Simulation summary

Ba5TeSe4 (Immm)
functional: MACE-MPA-0 (machine-learned potential)
conventional cell volume: 769.9 Å³
number of atoms in the cell: 20

SnAl2Mn (P-1)
functional: r2SCAN meta-GGA
conventional cell volume: 1570 Å³
number of formula units Z: 20

Zr2LaKO6 (P4/mmm)
functional: r2SCAN+D3(BJ)-ATM
conventional cell volume: 140.3 Å³
number of atoms in the cell: 10

Tl2Pb3USe6 (C2/m)
functional: r2SCAN+rVV10
conventional cell volume (Z = 2): 715.4 Å³

stolzite (WPbO4)
functional: r2SCAN0
conventional cell volume: 357.6 Å³
number of formula units Z: 4

Co4ErB4 (P42/nmc)
functional: r2SCAN meta-GGA
conventional cell volume (Z = 2): 170.6 Å³

SnAgIrHf (I-4m2)
functional: DFT (PBEsol)
conventional cell volume (Z = 2): 141.3 Å³

ZnRh2Nb (Fm-3m)
functional: HSEsol+SOC
conventional cell volume: 227.3 Å³
number of formula units Z: 4

FeFrP (C2/m)
functional: r2SCAN+rVV10
conventional cell volume: 383.6 Å³
number of atoms in the cell: 12

ScPdGe (P-62m)
functional: r2SCAN meta-GGA
conventional cell volume: 153.8 Å³
number of atoms in the cell: 9
volume per atom: 17.09 Å³

TiSc2N3 (Cmmm)
functional: r2SCAN meta-GGA
conventional cell volume: 255.7 Å³
number of formula units Z: 4

Ca5Sr (C2/m)
functional: PET-OMat-S (machine-learned potential)
conventional cell volume (Z = 2): 528.8 Å³
volume per atom: 44.07 Å³

KTbP2O7·2H2O (P21/c)
functional: r2SCAN meta-GGA
conventional cell volume: 820.8 Å³
number of formula units Z: 4

Zn2ZrO4 (C2/m)
functional: MACE-MPA-0 (machine-learned potential)
conventional cell volume (Z = 2): 190.0 Å³
volume per atom: 13.57 Å³

Cu2LuO4 (I41/a)
functional: r2SCAN meta-GGA
conventional cell volume (28 atoms): 294.3 Å³

MgO (P42/mnm)
functional: SevenNet-0 (machine-learned potential)
conventional cell volume (Z = 4): 102.6 Å³